amorphous SiO2/largely crystalline HfO2 with an oxide layer of Tm, at 10.9×10¹⁴ cations/cm²
functional: r2SCAN
remark: a learned potential made the glass; this method failed its lab check
V$_t$ shift: -0.392 V
added stack thickness Δt: 3.754 Å
energy per cation relative to the crystalline oxide: 0.175 eV

amorphous SiO2/HfO2 with an oxide layer of 50% Ba and 50% In
functional: r2SCAN
remark: a learned potential made the glass
V$_t$ shift: -0.942 V
added stack thickness Δt: 2.74 Å
energy per cation relative to the crystalline oxide: -0.677 eV

amorphous SiO$_2$/HfO$_2$ with a mixed-oxide dipole layer (50% Al, 50% P)
functional: r2SCAN
remark: a learned potential made the glass
V$_t$ shift: -0.025 V
added stack thickness Δt: 2.97 Å
energy per cation relative to the crystalline oxide: -0.285 eV

a-SiO$_2$/mostly crystalline HfO$_2$ interface with a 75/25 Ge/In mixed-oxide layer
functional: r2SCAN
remark: a learned potential made the glass
V$_t$ shift: -0.107 V
added stack thickness Δt: 2.643 Å
energy per cation relative to the crystalline oxide: 0.327 eV

amorphous SiO$_2$/HfO$_2$ with a mixed-oxide dipole layer (75% Ba, 25% Ca)
functional: r2SCAN
remark: a learned potential made the glass
V$_t$ shift: -1.33 V
added stack thickness Δt: 2.84 Å
energy per cation relative to the crystalline oxide: -1.25 eV